| formula | space group | functional | result |
|---|---|---|---|
| CSi₅ | No. 156 | GFN1-xTB (tight binding) | unit-cell volume (6 atoms) 109.8 Å³ |
| AuS₂TaO₇ | No. 63 | r2SCAN+D3(BJ) | volume of the unit cell 600.5 Å³; number of atoms in the cell 44 |
| GeSi₂C₂Sn | No. 44 | PBEsol | conventional cell volume 176.6 Å³; number of formula units Z 2 |
| cubic BaZrO₃ | No. 221 | r2SCAN+rVV10 | unit cell volume (Z = 1) 73.80 Å³ |
| NbS₂Br₂ | No. 2 | rVV10 | cell volume V (Z = 2) 248.6 Å³; volume per atom 24.86 Å³ |
| BeAl₆O₁₀ | No. 14 | RPBE | conventional cell volume 1243 Å³; number of atoms in the cell 136 |
| LiBS₃ | No. 41 | r2SCAN | unit cell volume (40 atoms) 800.4 Å³; volume per atom 20.01 Å³ |
| Hf₅B₂O₁₃ | No. 5 | PBE | cell volume V 549.6 Å³; number of atoms in the cell 40; volume per atom 13.74 Å³ |
| YHg₃ | No. 194 | r2SCAN | cell volume V (Z = 2) 187.0 Å³ |
| Li₃MnScO₅ | No. 12 | r2SCAN | unit cell volume 361.6 Å³; number of atoms in the cell 40; volume per atom 9.040 Å³ |
| CoRhAl₂ | No. 123 | SevenNet-0 (machine-learned potential) | unit cell volume (Z = 1) 50.66 Å³ |
| CdZnSSe | No. 160 | optB88-vdW | cell volume V (hexagonal axes) 298.7 Å³; number of atoms in the cell 12 |
| Rb₂K₂IrO₄ | No. 12 | r2SCAN | unit cell volume 359.5 Å³; number of atoms in the cell 18 |
| Sc4Ir7As6 | Im-3m | r2SCAN | cell volume V 546.7 Å³; number of formula units Z 2 |
| BaSr₂Ca₂Te₅ | No. 12 | PBEsol | cell volume 703.4 Å³; number of formula units Z 2 |
| Sr₂CdP₂ | No. 36 | HSEsol | unit cell volume (20 atoms) 524.2 Å³ |
| LaAgMg5 | P4/mmm | PBEsol+D3(BJ) | unit cell volume (7 atoms) 165.3 Å³ |
| TiAu₂ | No. 139 | LDA | cell volume V 96.43 Å³; number of formula units Z 2 |
| HfNb₃CN₃ | No. 38 | PBEsol | unit cell volume (Z = 2) 174.6 Å³; volume per atom 10.91 Å³ |
| TiWAl₂Co₂ | No. 115 | EAM (force field) | conventional cell volume 174.7 Å³; number of atoms in the cell 12 |
| Ni₅GaP | No. 123 | PBEsol | volume of the conventional unit cell 78.18 Å³; number of atoms in the cell 7 |
| LuPd2Sn | Fm-3m | HSE06 | unit-cell volume 298.8 Å³; number of atoms in the cell 16 |
| CrVO4-type InPO₄ | No. 63 | r2SCAN | volume of the unit cell (24 atoms) 291.8 Å³ |
| CuNbF₈ | No. 2 | r2SCAN+rVV10 | unit cell volume (20 atoms) 262.8 Å³ |